DFT results

[HSE06 + spin-orbit coupling] ordered InTe0.5S2.5 (space group P1), hole transport: absolute Seebeck coefficient S(T = 900 K) at doping level N = 1e+18 cm⁻³ = 789 uV/K, absolute Seebeck coefficient S(T = 900 K) at doping level N = 1e+19 cm⁻³ = 591 uV/K, absolute Seebeck coefficient S(T = 900 K) at doping level N = 1e+20 cm⁻³ = 393 uV/K, absolute Seebeck coefficient S(T = 900 K) at doping level N = 1e+21 cm⁻³ = 197 uV/K
[DFT-r2SCAN] Zr2RuPdSb2 (zirconium ruthenium palladium antimonide) (space group I-42d) (remark: signs depend on the cell's orientation): second-order NLO tensor element d14 = 37.7 pm/V
[DFT-r2SCAN] BaIr2O5 (barium iridium oxide) (space group P-1): density = 8.20 g cm⁻³, crystal binding energy relative to isolated atoms = 5.25 eV atom⁻¹
[DFT-r2SCAN] K3CuS2 (potassium copper sulfide) (space group I41/amd): density = 2.370 g cm⁻³, nearest-neighbor distance averaged over all atoms = 2.677 Å, lattice parameter a = 9.339 Å, length of lattice vector c = 15.74 Å, mean first-shell distance ⟨R⟩ for the K site = 3.251 Å
[r2SCAN+rVV10] CaIn2P2(0001) [P63/mmc]/BaS3(100) [P-421m] interface, lattice match 2: ideal work of separation (W_sep) = 1.46 J m⁻², minimum interfacial distance = 2.45 Å, interfacial dipole shift = 0.695 eV
[Boltzmann equation in r2SCAN+rVV10] Mg4BeSe5 (magnesium beryllium selenide) (space group I-4), temperature: 300: isotropically averaged lattice contribution to the thermal conductivity at 300 K (vdW-corrected r2SCAN) = 16.1 W m⁻¹ K⁻¹, lowest directional κL at 300 K (r2SCAN, phonon BTE) = 15.07 W m⁻¹ K⁻¹, ratio of maximum to minimum directional lattice thermal conductivity at 300 K from the Boltzmann transport equation with the r2SCAN functional = 1.10, mean relative phonon linewidth at 300 K (BTE, r2SCAN) = 0.70 %, wave-like tunneling fraction of the lattice thermal conductivity at 300 K from the Boltzmann transport equation with r2SCAN = 0.73 %
[DFT-r2SCAN] NaCoZnH6 (sodium cobalt zinc hydride) (space group P312): minimum cobalt–hydrogen bond distance d_min = 1.53 Å, minimum zinc–hydrogen bond distance d_min = 1.83 Å, minimum sodium–hydrogen bond distance d_min = 2.23 Å
[r2SCAN+U+rVV10] CrTa2F12 (chromium tantalum fluoride) (space group P-1): specific heat at constant volume at 298 K = 0.475 J g⁻¹ K⁻¹
[r2SCAN+rVV10] At2Cs5H3 (space group C2/m): me* at 12° from a = 0.53 m₀, me* along b = 0.62 m₀, electron effective mass at 12° from c* = 1.5 m₀
[r2SCAN+rVV10] Br6HPdRb2 (space group C2/m): energy above hull (E_hull) = 41 meV/atom, crystal binding energy relative to isolated atoms = 2.74 eV atom⁻¹, density = 4.47 g cm⁻³
[DFT-r2SCAN] AgPd(CO3)2 (space group P-1): Ag 4d PDOS per atom integrated over occupied states = 9.9, occupied Ag 4d band center relative to the valence band maximum = -1.50 eV, Pd 4d PDOS per atom integrated over occupied states = 8.3, occupied Pd 4d band center relative to the valence band maximum = -3.13 eV, C 2p PDOS per atom integrated over occupied states = 1.4, occupied C 2p band center relative to the valence band maximum = -7.44 eV
[DFT-HSE06] intermetallic Ti2NiGa (space group P4/mmm): frequency of the lowest Γ-point optical mode (negative values denote imaginary frequencies) = 121.7 cm-1
[DFT (LDA)] CdSnZn2Te4 (space group I-4), +1.5% uniaxial strain along [001]: average volume per atom = 32 Å3/atom
[TASK] ordered Ga0.2Al0.8P0.8As0.2 (space group Imm2) (remark: doubtful): effective mass of electrons = 0.33 m₀
[DFT-r2SCAN] BaRhF6 (barium rhodium fluoride) (space group R-3): energy above hull (E_hull) = 64 meV/atom, crystal binding energy relative to isolated atoms = 4.29 eV atom⁻¹, density = 4.63 g cm⁻³
[perturbation theory (r2SCAN)] AsCdP (space group I212121), temperature: 600, bands: hse06, carriers: holes, doping: 19: high-frequency dielectric constant used as input to AMSET = 11.1
[r2SCAN+rVV10] glassy Sb0.17Se0.83 (remark: a learned potential made the glass): density = 4.707 g cm⁻³, formation energy = -0.00893 eV atom⁻¹
[DFT-r2SCAN] tetragonal Na3PS4 (space group P-421c), (101) surface, ending in half a plane of Na over Na: theoretical surface band gap = 2.68 eV
[DFT-r2SCAN] intermetallic SrAu2Ga2 (space group P4/nmm): intraband plasma frequency Ωp = 5.2 eV, root-mean-square Fermi velocity = 0.75 ×10⁶ m/s, density of states at the Fermi level for both spins = 0.40 per eV per atom, dimensionless electron–phonon coupling (EPC) strength λ = 0.66, transport electron-phonon coupling constant = 0.67, phonon energy ħω where cumulative λtr(ω) reaches λtr/2 = 6.1 meV
[DFT-r2SCAN] TaFeRhZn (space group F-43m), (110) surface, 6.4 Å film: surface energy γ = 2.2 J m⁻²
[r2SCAN+rVV10] BaCdGeS4 (space group Fdd2): mean Bader charge on barium atoms = 1.54 e, mean Bader charge on cadmium atoms = 0.94 e, mean Bader charge on germanium atoms = 1.44 e, mean Bader charge on sulfur atoms = -0.98 e
[optB86b-vdW+SOC] intermetallic Fe9Zn2Cd (space group Cmmm) (remark: doubtful): magnetic moment per atom = 0.8 μB per atom
[a dielectric-dependent hybrid + spin-orbit coupling] SrZrO3/KTaO3 heterojunction on a (001) KTaO3 substrate: VBM of SrZrO3 relative to KTaO3 = -0.212 eV, theoretical energy gap of SrZrO3 = 5.90 eV, theoretical energy gap of KTaO3 = 3.77 eV
[DFT-r2SCAN] Sr2YInS5 (strontium yttrium indium sulfide) (space group Cmc21): average Bader volume of Sr = 18.9 Å³, average Bader volume of Y = 14.5 Å³, average Bader volume of In = 17.1 Å³, average Bader volume of S = 30.2 Å³